First-principles data

DD-r2SCANH gives Ag2ZnSiSSe3 (#8) (-2.4% biaxial strain in the (100) plane) a calculated minimum direct energy gap of 2.069 eV.
r2SCAN+rVV10 gives CsTl2PBr6 (#160) a mean Cs Bader volume of 38.4 Å3, a mean Tl Bader volume of 33.5 Å3, a mean P Bader volume of 14.6 Å3 and a mean Br Bader volume of 36.5 Å3.
r2SCAN+D3(BJ) predicts that Bi2Sb2SeSTe4 (P2/m) (remark: without LO-TO splitting) has a highest optical phonon frequency at Γ of 187 cm⁻¹.
DFT-r2SCAN gives LaAgGa (#187) an average Bader charge of La of 1.46 e, an average Bader charge of Ag of -0.83 e and an average Bader charge of Ga of -0.64 e.
r2SCAN shifted to the HSE06 gap gives Sc3InS6 (#146) an ordinary index no at 589 nm (E ⊥ c) of 2.89 and a refractive index along the c axis at 589 nm of 2.91.
DFT (LDA) gives Ni5Rh4 (I4/mmm) an atomic volume of 11.6 Å^3/atom.
DFT-r2SCAN gives Sc20Si12C (#10) a principal EFG component Vzz at the C site of 0.05 ×10²¹ V/m² and a carbon electric field gradient (EFG) asymmetry parameter of 0.66.
DFT-r2SCAN predicts that Ba2CuAu3Al4 (#115) has a principal EFG component Vzz at the Ba site of 2.37 ×10²¹ V/m², a barium electric field gradient (EFG) asymmetry parameter of 0.08, a size of the Ba NMR quadrupolar coupling CQ of 13.5 MHz, a highest NQR transition frequency for Ba of 6.77 MHz, a principal EFG component Vzz at the Cu site of 2.39 ×10²¹ V/m² and a copper electric field gradient (EFG) asymmetry parameter of 0.00.
DFT-r2SCAN gives SrZn2AlGe (#44) a shear modulus G of 50.0 GPa, a tensile modulus of 119 GPa, a Poisson's ratio of 0.19, a crystal density of 5.26 g/cm³, an inverse volume compressibility of 63.4 GPa and a universal elastic anisotropy index of 0.11.
r2SCAN+rVV10 predicts that Ca3Te2Se (#71) (at 600 K) has a cubic anharmonicity of the forces at classical thermal amplitudes as a percentage of the harmonic term of 27, a percentage contribution of four-phonon processes to the scattering of heat-carrying phonons of 16 and an off-diagonal contribution to lattice thermal conductivity in percent of 5.
DFT-r2SCAN gives Rb2Zr(IO3)6 (#148) (at 300 K) a frequency at 50% cumulative lattice thermal conductivity of 33 cm⁻¹ and a frequency at 90% cumulative lattice thermal conductivity of 207 cm⁻¹.
r2SCAN with HSE06 band edges gives In_Sn in Heusler Ru2TiSn (in the growth that favours it most) (remark: Its formation energy is below zero at every Fermi level, so either the crystal takes up this defect in bulk, or a competing phase that would limit it isn't listed) an E_form at the VBM (q = 0) of -0.39 eV and an E_form at the VBM (q = -1) of -0.39 eV.
DFT-HSE06 predicts that CeZnSbO (#129) has a calculated lowest direct bandgap of 0.62 eV.
r2SCAN shifted to the HSE06 gap predicts that La2MgPtO6 (#148) has an ordinary index no at 589 nm (E ⊥ c) of 2.25 and a refractive index along the c axis at 589 nm of 2.19.
r2SCAN+rVV10 predicts that ruthenium tetroxide (RuO4) (#15) has a per-atom electron population of the occupied Ru(4d) states of 5.0, a barycentre of the filled part of the Ru 4d band referenced to the valence band edge Ev of -4.93 eV, a per-atom electron population of the occupied O(2p) states of 4.5 and a barycentre of the filled part of the O 2p band referenced to the valence band edge Ev of -1.75 eV.
DFT-r2SCAN predicts that Nb2WRh (#123) has a Drude plasma frequency of 5.09 eV, an rms band velocity at the Fermi level of 4.49 ×10⁵ m/s, a product of resistivity and mean free path of 9.19 ×10⁻¹⁶ Ω m², a minimum plasma frequency of 5.02 eV, a max. plasma freq. of 5.12 eV and a ρ0λ along the best axis of 8.94 ×10⁻¹⁶ Ω m².
DFT-r2SCAN gives La8Co3Zn2 (#10) an average Bader charge of La of 0.94 e, an average Bader charge of Co of -1.59 e and an average Bader charge of Zn of -1.37 e.
DFT-PBEsol gives BaMn2Bi2 (#139) (remark: without LO-TO splitting) a highest optical phonon frequency at Γ of 190 cm⁻¹.
PBEsol+SOC predicts that Mg5NiO6 (#12) has a maximum site-projected spin moment of 1.521 μ_B and a max. abs. orbital moment on a single atom of 0.132 μ_B.
HSEsol gives neutral Va_La in La2Ir3Ga (#166) (24-atom cell) a N(E) within ~0.4 eV of EF of 0.417 states/eV per atom.
an index that was given by hand predicts that Bi (Im-3m) (gap: HSE06) (remark: with an index that was given by hand) has a mask's best-focus shift between two pitches of 7.7 nm, a thickness for OD 3 at 193 nm of 51 nm, a dense-line contrast of the mask of 93.7 %, an optical constant n of the film at a wavelength of 193 nm of 1.60 and an extinction coefficient κ of the film at a wavelength of 193 nm of 2.12.
DFT-r2SCAN predicts that TiTaNb3 (#12) has a principal EFG component Vzz at the Ti site of -0.32 ×10²¹ V/m², a titanium electric field gradient (EFG) asymmetry parameter of 0.71, a size of the Ti NMR quadrupolar coupling CQ of 1.88 MHz, a highest NQR transition frequency for Ti of 0.382 MHz, a principal EFG component Vzz at the Ta site of 1.06 ×10²¹ V/m² and a tantalum electric field gradient (EFG) asymmetry parameter of 0.38.
DFT-r2SCAN predicts that NiSnSe4 (#74) has a solar-weighted absorptance of an optically thick sample of 60 %, a light transmittance τv of a 10 nm layer of 50 %, a width of the photon-energy range with hyperbolic dispersion of 0.00 eV and a ⟨ε2^inter⟩ (800–2500 nm) of 13.
DFT-r2SCAN gives the SrBi2O6(10-11) surface (#162) (O termination above O and Bi, from the bulk band edges) a surface ionisation energy of 7.63 eV.
r2SCAN+rVV10 predicts that CsSeO2F (#11) has a mean Cs Bader volume of 35.8 Å3, a mean Se Bader volume of 16.1 Å3, a mean O Bader volume of 18.3 Å3 and a mean F Bader volume of 17.1 Å3.
DFT-PBEsol predicts that BaNiS2O8 (#148) has a maximum site-projected spin moment of 1.623 μ_B and a 50th-percentile optical transition energy of 10.54 eV.
DFT-HSE06 gives HfZr2N4 (#63) a calculated VBM–CBM gap of 0.72 eV.
DFT-r2SCAN gives TiV2Pd (#40) a shear modulus G of 75.4 GPa, a tensile modulus of 193 GPa, a Poisson's ratio of 0.28, a crystal density of 7.26 g/cm³, an inverse volume compressibility of 147 GPa and a universal elastic anisotropy index of 0.21.
DFT-PBEsol gives Ir6Al2B (Fm-3m) a νH of 0.301, a longitudinal sound velocity vl (polycrystalline) of 5.318 km/s, a S-wave velocity of the polycrystalline material of 2.839 km/s and a Debye temperature from elastic wave velocities of 397.3 K.
DFT-r2SCAN predicts that NaSrBiO3 (P21/m) has an electron density-of-states effective mass of 1.7 m0, an effective DOS Nc (T = 300 K) of 5.7e+19 cm^-3, an energy offset of the second conduction band from the first of 0.21 eV, a hole effective mass of 2.9 m0, a valence-band density-of-states effective mass of 6.9 m0 and an effective density of states in the valence band at 300 K of 4.5e+20 cm^-3.
r2SCAN+rVV10 gives a-Si35B57H8 (at.%, density 2.278 g/cm³) (remark: a learned potential made the glass) a tensile modulus of 171 GPa, an average atomic coordination of 5.15, a mean bond distance of 1.968 angstrom, a formation energy per atom (E_form) of 0.220 eV/atom and a calculated pressure of -1.0 GPa.
r2SCAN + spin-orbit coupling predicts that ZnInF5·7H2O (#2) has a VB spin splitting of 0.00 meV, a spin-splitting coefficient αVB of 0.00 eV Å, a conduction-band spin splitting of 0.00 meV and a spin-splitting coefficient αCB of 0.00 eV Å.